Within r²SCAN, the (010) face of Ga$_{2}$Ca$_{2}$O$_{5}$ in Ima2 (remark: on (010), C next to Ga, H to Ca and O) is found to have a ΔE‡_diss(CH$_{4}$*, r²SCAN) of 1.07 eV, a r2SCAN E$_{act}$ for surface dissociation of CH$_{4}$ (gas-phase initial state) of 0.829 eV and a transition-state (TS) energy for CH$_{4}$ splitting at the r2SCAN level of 0.83 eV.